Simulation summary

Calculations on CoNi2Se4 (C2/m) ((010) biaxial strain, ε∥ = +1%, ε⊥ = 0) with DFT-r2SCAN yield a density of states within about 0.2 eV of the Fermi level of 0.591 states/eV per atom, an energy relative to the unstrained cell of 1.913 meV/atom and a mean in-plane stress, positive in tension of 2.047 GPa. Calculations on Sc2TiIn (P4/mmm) (using the Sc2ZrIn cell parameters) with DFT-r2SCAN yield a density of states within about 0.2 eV of the Fermi level of 1.137 states/eV per atom, a mean Fermi velocity of 2.890 10⁵ m/s, a shear modulus (Hill average) of 33.55 GPa, a Young's modulus (Hill average) of 84.39 GPa, an elastic constant C11 of 107.0 GPa and an elastic constant C12 of 14.88 GPa. Calculations on CaAg3Ga (I4mm) with r2SCAN-L yield a density of states within about 0.2 eV of the Fermi level of 0.421 states/eV per atom. Calculations on the (110) surface of Ta4Rh (I4/m) (15.1 Å thick film) with DFT (LDA) yield a density of states within about 0.2 eV of the Fermi level of 1.064 states/eV per atom. Calculations on Sr4Ga2Al (R-3m) with r2SCAN+SOC yield a density of states within about 0.2 eV of the Fermi level of 0.744 states/eV per atom. With DFT (LDA), we obtain for LaAlO (P4/nmm) (+1% (001) biaxial strain) a density of states within about 0.2 eV of the Fermi level of 0.566 states/eV per atom. Calculations on Mn2AgAl3 (P4/mmm) with DFT-PBEsol yield a density of states within about 0.2 eV of the Fermi level of 0.511 states/eV per atom, a spin polarisation near the Fermi level of -29.90 %, a shear modulus (Hill average) of 58.53 GPa, a Young's modulus (Hill average) of 152.6 GPa, an elastic constant C11 of 266.1 GPa and an elastic constant C12 of 51.70 GPa. Calculations on TaZr2TiN4 (Cmmm) with mTASK yield a density of states within about 0.2 eV of the Fermi level of 0.377 states/eV per atom.